Calculated properties

When Cu$_6$AgCa$_7$O$_{12}$Cl$_4$ [P1, No. 1] is calculated with r2SCAN+rVV10, the ρ$_{calc}$ is 4.48 g/cc, the decomposition energy ΔE$_d$ (compound minus competing phases) is 95 meV/atom, the cohesive energy per atom is 4.71 eV atom⁻¹ and the electronic DOS g(E$_F$) is 0.13 per eV per atom. We ran DFT-r2SCAN on CuFr$_2$H$_3$ [C2/c, No. 15] and found that its 3d-projected electron count per Cu site in the occupied bands is 9.8, its normalized first moment of the occupied Cu 3d projected density of states about the VBM is -1.33 eV, its 1s-projected electron count per H site in the occupied bands is 1.5 and its normalized first moment of the occupied H 1s projected density of states about the VBM is -2.50 eV.